At the DFT-r2SCAN level, Cr2 Ir1 Ni6 (Fmmm) shows a volume of the conventional unit cell (Z = 4) of 411.1 Å³. At the DFT-PBEsol level, Br1 Cu3 I2 (Imm2) shows a volume of the conventional unit cell (Z = 2) of 296.9 Å³ and a volume per atom of 24.74 Å³. At the DFT-r2SCAN level, As4 K1 Na1 Ru4 (P4/mmm) shows a volume of the conventional unit cell of 196.6 Å³ and a number of atoms in the cell of 10. At the DFT-r2SCAN level, B4 Ta1 W3 (Pm) shows a volume of the conventional unit cell of 84.48 Å³ and a number of atoms in the cell of 8. At the DFT-r2SCAN level, Cr2 O6 Y1 Zr1 (P2_1) shows a volume of the conventional unit cell of 211.2 Å³, a number of atoms in the cell of 20 and a volume per atom of 10.56 Å³. At the DFT-PBEsol level, La5 Sn1 Te4 (I4/m) shows a volume of the conventional unit cell (20 atoms) of 660.0 Å³. At the DFT-r2SCAN level, Ag1 Na1 O2 (C2/m) shows a volume of the conventional unit cell of 103.4 Å³, a number of formula units Z of 2 and a volume per atom of 12.92 Å³. At the rVV10 level, C4H8N12S6 (P2_1/c) shows a volume of the conventional unit cell of 748.8 Å³ and a number of atoms in the cell of 60.